DFT results

When NiPtS4 (nickel platinum sulfide) in C2/m is calculated with r2SCAN+rVV10, the interband imaginary permittivity ε″ at 0.5 eV is 11, the interband imaginary permittivity ε″ at 0.75 eV is 14, the interband imaginary permittivity ε″ at 1 eV is 20, the interband imaginary permittivity ε″ at 1.25 eV is 18, the interband imaginary permittivity ε″ at 1.5 eV is 15 and the interband imaginary permittivity ε″ at 2 eV is 19.
When Hf4Ir7Ge6 (hafnium iridium germanide) in Im-3m is calculated with r2SCAN meta-GGA, the interband imaginary permittivity ε″ at 3 eV is 21 and the interband imaginary permittivity ε″ at 5 eV is 13.
We ran r2SCAN meta-GGA on intermetallic Sc2Ag8Zn in C2/m and found that its interband imaginary permittivity ε″ at 0.5 eV is 76, its interband imaginary permittivity ε″ at 0.75 eV is 44, its interband imaginary permittivity ε″ at 1 eV is 29, its interband imaginary permittivity ε″ at 1.25 eV is 20, its interband imaginary permittivity ε″ at 1.5 eV is 19 and its interband imaginary permittivity ε″ at 2 eV is 14.
We ran r2SCAN meta-GGA on AsSc6Se2Te3 in C2/m and found that its interband imaginary permittivity ε″ at 0.5 eV is 42, its interband imaginary permittivity ε″ at 0.75 eV is 12, its interband imaginary permittivity ε″ at 1 eV is 7.1, its interband imaginary permittivity ε″ at 1.25 eV is 13, its interband imaginary permittivity ε″ at 1.5 eV is 14 and its interband imaginary permittivity ε″ at 2 eV is 5.5.
We ran r2SCAN meta-GGA on Sr3Pd20Si6 (strontium palladium silicide) in Fm-3m and found that its interband imaginary permittivity ε″ at 3 eV is 11 and its interband imaginary permittivity ε″ at 5 eV is 5.3.
We ran r2SCAN meta-GGA on intermetallic CoIr3 in R-3m and found that its interband imaginary permittivity ε″ at 0.5 eV is 139, its interband imaginary permittivity ε″ at 0.75 eV is 115, its interband imaginary permittivity ε″ at 1 eV is 75, its interband imaginary permittivity ε″ at 1.25 eV is 55, its interband imaginary permittivity ε″ at 1.5 eV is 44 and its interband imaginary permittivity ε″ at 2 eV is 30.
When intermetallic Hf4GaBi in I422 is calculated with r2SCAN meta-GGA, the interband imaginary permittivity ε″ at 0.5 eV is 37, the interband imaginary permittivity ε″ at 0.75 eV is 28, the interband imaginary permittivity ε″ at 1 eV is 24, the interband imaginary permittivity ε″ at 1.25 eV is 22, the interband imaginary permittivity ε″ at 1.5 eV is 20 and the interband imaginary permittivity ε″ at 2 eV is 15.
When Zr2ZnSb (zirconium zinc antimonide) in P21/m is calculated with r2SCAN meta-GGA, the interband imaginary permittivity ε″ at 3 eV is 13 and the interband imaginary permittivity ε″ at 5 eV is 10.
We ran r2SCAN meta-GGA on Mg5RhIn2 in I4/mmm and found that its interband imaginary permittivity ε″ at 0.5 eV is 122, its interband imaginary permittivity ε″ at 0.75 eV is 72, its interband imaginary permittivity ε″ at 1 eV is 42, its interband imaginary permittivity ε″ at 1.25 eV is 31, its interband imaginary permittivity ε″ at 1.5 eV is 34 and its interband imaginary permittivity ε″ at 2 eV is 15.
When BaSrAuSi3 (barium strontium gold silicide) in Fmmm is calculated with r2SCAN meta-GGA, the interband imaginary permittivity ε″ at 0.5 eV is 12, the interband imaginary permittivity ε″ at 0.75 eV is 18, the interband imaginary permittivity ε″ at 1 eV is 22, the interband imaginary permittivity ε″ at 1.25 eV is 10, the interband imaginary permittivity ε″ at 1.5 eV is 11 and the interband imaginary permittivity ε″ at 2 eV is 16.
We ran r2SCAN meta-GGA on V6CrSi (vanadium chromium silicide) in Pm-3 and found that its interband imaginary permittivity ε″ at 0.5 eV is 123, its interband imaginary permittivity ε″ at 0.75 eV is 94, its interband imaginary permittivity ε″ at 1 eV is 77, its interband imaginary permittivity ε″ at 1.25 eV is 52, its interband imaginary permittivity ε″ at 1.5 eV is 46 and its interband imaginary permittivity ε″ at 2 eV is 30.
We ran r2SCAN meta-GGA on La2Pt3Al4Sn in P-4m2 and found that its interband imaginary permittivity ε″ at 0.5 eV is 63, its interband imaginary permittivity ε″ at 0.75 eV is 47, its interband imaginary permittivity ε″ at 1 eV is 33, its interband imaginary permittivity ε″ at 1.25 eV is 20, its interband imaginary permittivity ε″ at 1.5 eV is 17 and its interband imaginary permittivity ε″ at 2 eV is 15.
When Mg12RhIn3 in P4/mmm is calculated with r2SCAN meta-GGA, the interband imaginary permittivity ε″ at 0.5 eV is 111, the interband imaginary permittivity ε″ at 0.75 eV is 54, the interband imaginary permittivity ε″ at 1 eV is 47, the interband imaginary permittivity ε″ at 1.25 eV is 41, the interband imaginary permittivity ε″ at 1.5 eV is 33 and the interband imaginary permittivity ε″ at 2 eV is 16.
When Y4CuSn8 in Pmm2 is calculated with r2SCAN meta-GGA, the interband imaginary permittivity ε″ at 3 eV is 15 and the interband imaginary permittivity ε″ at 5 eV is 7.7.
When intermetallic Sc2HfAl9 in P4/mmm is calculated with r2SCAN meta-GGA, the interband imaginary permittivity ε″ at 3 eV is 20 and the interband imaginary permittivity ε″ at 5 eV is 12.
We ran r2SCAN meta-GGA on Ca2Pd2Sb (calcium palladium antimonide) in C2/c and found that its interband imaginary permittivity ε″ at 0.5 eV is 45, its interband imaginary permittivity ε″ at 0.75 eV is 24, its interband imaginary permittivity ε″ at 1 eV is 21, its interband imaginary permittivity ε″ at 1.25 eV is 23, its interband imaginary permittivity ε″ at 1.5 eV is 21 and its interband imaginary permittivity ε″ at 2 eV is 16.